DFT results

With r2SCAN+SOC, we obtain for NbZn2Al (space group P4/mmm, no. 123) a unit cell volume of 60.09 Å³ and a number of atoms in the cell of 4. With r2SCAN+rVV10, we obtain for α-hafnium a unit cell volume of 44.18 Å³ and a number of atoms in the cell of 2. With rVV10, we obtain for C4H8N2S4 (space group C2/m, no. 12) a unit cell volume of 499.5 Å³ and a number of atoms in the cell of 36. With PBEsol, we obtain for PaIrZn (space group Pnma) a unit cell volume of 220.8 Å³ and a number of formula units Z of 4. With HISS, we obtain for LaRhIn2 (space group Cmcm, no. 63) a unit cell volume (Z = 4) of 367.7 Å³. Calculations on WMoO6 (space group P4cc, no. 103) with PET-OMAD-S (machine-learned potential) yield a unit cell volume of 217.6 Å³, a number of formula units Z of 2 and a volume per atom of 13.60 Å³. Calculations on Hg4PTe2Br (space group Pmm2, no. 25) with PBE yield a unit cell volume of 279.7 Å³, a number of formula units Z of 1 and a volume per atom of 34.96 Å³. Calculations on Y6Au5Sn (space group Cmmm, no. 65) with r2SCAN+D3(BJ) yield a unit cell volume (Z = 2) of 558.7 Å³ and a volume per atom of 23.28 Å³.